Computed values

* Bi6TiO8(PO4)2 in C2, wavelength: 589: HSE06 with independent particles absorption coefficient α at λ = 589 nm from the HSE06 band structure 0 per μm, electronic dielectric constant ε_∞ (HSE06, IPA) 4.41, V_d (HSE06 bands) 26.9